First-principles data

compound  space group  theory  remark  result
ScInO3  R3c  OFR2  -  unit cell volume (hexagonal axes, 30 atoms) 366.3 Å³; volume per atom 12.21 Å³
NaCaIn3P4  P-43m  GGA-PBE  -  unit cell volume 243.5 Å³; number of atoms in the cell 9; volume per atom 27.05 Å³
SrSn2Si2  P-3m1  PET-OMAD-S (machine-learned potential)  -  unit cell volume (Z = 1) 128.0 Å³; volume per atom 25.59 Å³
Hf9Pd11  I4/m  GGA-PBEsol  -  unit cell volume (40 atoms) 702.1 Å³
RuGa2  Fm-3m  r²SCAN+rVV10  -  unit cell volume 196.9 Å³; number of formula units Z 4
CsC8  P6/mmm  PET-OMat-S (machine-learned potential)  -  unit cell volume (Z = 1) 133.3 Å³
MgY2S3  I4/mmm  r²SCAN  -  unit cell volume (12 atoms) 242.3 Å³
CaAl2O4  P21/m  rigid-ion Morse (force field)  -  unit cell volume (14 atoms) 143.5 Å³; volume per atom 10.25 Å³
HfWO5  Pmc2_1  GGA-PBEsol  -  unit cell volume (Z = 2) 236.4 Å³
MgZnAsCl  P3m1  GGA-PBEsol  doubtful: the cell's symmetry or starting geometry may have kept it from a lower structure  unit cell volume (Z = 1) 102.0 Å³
GaAl2Te3  C2/m  PET-OMAD-S+D3(BJ) (machine-learned potential)  -  unit cell volume (Z = 4) 672.7 Å³
W2Ti2S3Se5  P3m1  PBE+D3(BJ)  -  unit cell volume 233.3 Å³; number of formula units Z 1
V2GaN  P63/mmc  GGA-PBE  -  unit cell volume (Z = 2) 94.19 Å³; volume per atom 11.77 Å³
LiCaHfNbO6  F-43m  MACE-MPA-0 (machine-learned potential)  -  unit cell volume 530.8 Å³; number of formula units Z 4
InCu3O2  Cmme  GGA-PBEsol  -  unit cell volume 356.9 Å³; number of formula units Z 4
CdNiF5  P-1  r²SCAN+U  -  unit cell volume 183.1 Å³; number of atoms in the cell 14; volume per atom 13.08 Å³
KMgPO4·H2O  Pc  r²SCAN  -  unit cell volume 218.4 Å³; number of atoms in the cell 20
La2AlO4  P63/mmc  r²SCAN  -  unit cell volume 204.0 Å³; number of atoms in the cell 14; volume per atom 14.57 Å³
Mg3SbN  Pm-3m  r²SCAN+rVV10  -  unit cell volume 81.40 Å³; number of formula units Z 1
monoclinic ZrO2  -  GGA-PBE  -  unit cell volume 144.4 Å³; number of formula units Z 4
ordered Si0.5Sn0.5  P6_3mc  HSE  -  unit cell volume (16 atoms) 433.6 Å³
Ca3Sn2O7  Cmc2_1  r²SCAN+rVV10  -  unit cell volume 620.2 Å³; number of formula units Z 4; volume per atom 12.92 Å³
PtS2  C2/m  HSE06+D3  -  unit cell volume (Z = 4) 230.1 Å³
SrPdZnGa2  I-4m2  GGA-PBEsol  -  unit cell volume 196.9 Å³; number of atoms in the cell 10; volume per atom 19.69 Å³